Cl on O's site in Sn2O(SO4) (space group P-421c) (site 8e at 0.15 0.32 0.44, in the growth that favours it most) was studied in r2SCAN with HSE06 band edges, where its defect formation enthalpy with the Fermi energy at midgap equals 0.79 eV.

Within r2SCAN+rVV10 with HSE06 band edges, Nd on the Zn site in zinc bromide (space group I4$_1$/acd) (at the chemical potential limit most favorable to the defect) is found to have a defect formation enthalpy with the Fermi energy at midgap of 1.20 eV.

Within r2SCAN+rVV10 with HSE06 band edges, Sb on the Sn site in stannite SnCdCu$_2$Te$_4$ (at the chemical potential limit most favorable to the defect) is found to have a defect formation enthalpy with the Fermi energy at midgap of 0.75 eV.

Within r2SCAN with HSE06 band edges, Si on the Zr site in HZO (space group Cmmm) (at the chemical potential limit most favorable to the defect) (remark: further charges may be stable) is found to have a defect formation enthalpy with the Fermi energy at midgap of 2.43 eV.

N on P's site in BaCuSi2P3 (space group P21/m) (site 4f at 0.38 0.55 0.25, in the growth that favours it most) was studied in r2SCAN with HSE06 band edges, where its defect formation enthalpy with the Fermi energy at midgap equals 1.93 eV.

Li on the Mg site in Cd$_2$MgTe$_3$ (space group Cc) (at the chemical potential limit most favorable to the defect) was studied in r2SCAN+rVV10 with HSE06 band edges, where its defect formation enthalpy with the Fermi energy at midgap equals 0.21 eV.

Within r2SCAN+rVV10 with HSE06 band edges, Li on the Mg site in InMg$_2$AgSe$_4$ (space group Cm) (at (0.23, 0, 0.58) on Wyckoff site 2a, growth optimized to form this defect) is found to have a defect formation enthalpy with the Fermi energy at midgap of 0.25 eV.

A Hf vacancy in ZrHf$_3$O$_8$ (space group P$\bar{1}$) (Wyckoff 2i, x = 0.22, y = 0.21, z = 0.48, growth conditions giving the defect its lowest formation energy) was studied in r2SCAN with HSE06 band edges (remark: further charges may be stable), where its defect formation enthalpy with the Fermi energy at midgap equals 2.86 eV.

Cl on the Se site in AuCuSe$_4$ (space group P2$_1$/m) (Wyckoff 2e, fractional coordinates (0.65, 0.25, 0.07), defect formation energy minimized over allowed chemical potentials) was studied in r2SCAN with HSE06 band edges (remark: further charges may be stable), where its defect formation enthalpy with the Fermi energy at midgap equals 1.08 eV.

Within r2SCAN with HSE06 band edges, interstitial Cr in MgO (space group Fm-3m) (in the growth that favours it most) is found to have a defect formation enthalpy with the Fermi energy at midgap of 8.49 eV.

Within r2SCAN+rVV10 with HSE06 band edges, P vacancy in Ca6Bi2AsP (space group P21/c) (in the growth that favours it most) is found to have a defect formation enthalpy with the Fermi energy at midgap of 1.48 eV.

Se on Sb's site in Nb2Ir2GaSb (space group I-42d) (in the growth that favours it most) was studied in r2SCAN with HSE06 band edges (remark: further charges may be stable), where its defect formation enthalpy with the Fermi energy at midgap equals 1.09 eV.

F on the S site in In$_5$RbS$_8$ (space group C2/m) (Wyckoff 4i, x = 0.33, y = 0, z = 0.02, growth conditions giving the defect its lowest formation energy) was studied in r2SCAN with HSE06 band edges (remark: further charges may be stable), where its defect formation enthalpy with the Fermi energy at midgap equals -0.17 eV.

Ce on the Zn site in Zn$_7$MgSe$_8$ (space group F$\bar{4}$3m) (Wyckoff site 4b, x = 0.5, y = 0.5, z = 0.5, growth conditions minimizing the defect formation energy) was studied in r2SCAN with HSE06 band edges (remark: further charges may be stable), where its defect formation enthalpy with the Fermi energy at midgap equals 1.36 eV.

Within r2SCAN+rVV10 with HSE06 band edges, F on the Te site in ZnMg$_2$Te$_3$ (space group Cc) (at (0.38, 0.08, 0.14) on Wyckoff site 4a, growth optimized to form this defect) is found to have a defect formation enthalpy with the Fermi energy at midgap of 1.83 eV.

Within r2SCAN with HSE06 band edges, C on P's site in Ag3Sn2Ge3P6 (space group I-43m) (in the growth that favours it most) is found to have a defect formation enthalpy with the Fermi energy at midgap of 2.01 eV.

Within r2SCAN with HSE06 band edges, Be on the Ge site in BeAg₂GeS₄ (space group No. 82) (at the defect's most favorable μ limit) (remark: further charges may be stable) is found to have a defect formation enthalpy with the Fermi energy at midgap of 0.96 eV.

Within r2SCAN with HSE06 band edges, Ho on Y's site in Sr6YAl(BO3)6 (space group R-3) (in the growth that favours it most) (remark: further charges may be stable; Its formation energy is below zero at every Fermi level, so either the crystal takes up this defect in bulk, or a competing phase that would limit it isn't listed) is found to have a defect formation enthalpy with the Fermi energy at midgap of -0.55 eV.

Mg on the Cu site in CuNa$_2$H$_3$ (space group Cmce) (assuming phase equilibrium with the bulk decomposition products) was studied in r2SCAN with HSE06 band edges, where its defect formation enthalpy with the Fermi energy at midgap equals 1.10 eV.

Antisite Mg on the Ca sublattice in Bi$_2$Mg$_2$Ca (space group P$\bar{3}$m1) (at the chemical potential limit most favorable to the defect) was studied in r2SCAN+rVV10 with HSE06 band edges, where its defect formation enthalpy with the Fermi energy at midgap equals 0.10 eV.

Within r2SCAN+rVV10 with HSE06 band edges, N on the Se site in InCdPSe (space group R3m) (at the chemical potential limit most favorable to the defect) is found to have a defect formation enthalpy with the Fermi energy at midgap of 2.40 eV.

Be on B's site in Mg2(BO3)F (space group Pnma) (in the growth that favours it most) was studied in r2SCAN with HSE06 band edges, where its defect formation enthalpy with the Fermi energy at midgap equals 0.78 eV.

Within r2SCAN+rVV10 with HSE06 band edges, antisite Hg on the Te sublattice in cinnabar mercury telluride (at the chemical potential limit most favorable to the defect) is found to have a defect formation enthalpy with the Fermi energy at midgap of 0.81 eV.

As on the Ge site in K$_2$GeI$_6$O$_{18}$ (space group R$\bar{3}$) (assuming phase equilibrium with the bulk decomposition products) was studied in r2SCAN with HSE06 band edges, where its defect formation enthalpy with the Fermi energy at midgap equals 0.90 eV.